Calculated properties

Tl2BiNpO8 (space group Cmmm) | r2SCAN | conventional cell volume (24 atoms) 353.3 Å³ | volume per atom 14.72 Å³
IrPtAg2 (space group P4/mmm) | PET-OMat-S (machine-learned potential) | conventional cell volume (Z = 1) 65.17 Å³
Sr3Al2O5Cl2 (space group P212121) | r2SCAN | conventional cell volume (Z = 4) 836.2 Å³ | volume per atom 17.42 Å³
Hg3Cd2Te5 (space group P3221) | r2SCAN | conventional cell volume 962.7 Å³ | number of formula units Z 3
Sc4IrTe (space group Pnma) | r²SCAN+rVV10 | conventional cell volume (24 atoms) 515.5 Å³ | volume per atom 21.48 Å³
CsZr9O6N6 (space group P-62m) | r2SCAN | conventional cell volume (Z = 1) 341.0 Å³ | volume per atom 15.50 Å³
Sc4O3S3 (space group R32) | r2SCAN | conventional cell volume (hexagonal axes) 477.3 Å³ | number of atoms in the cell 30 | volume per atom 15.91 Å³
Hg3Mo8Se16 (space group P-3m1) | r²SCAN+rVV10 | conventional cell volume (Z = 1) 606.1 Å³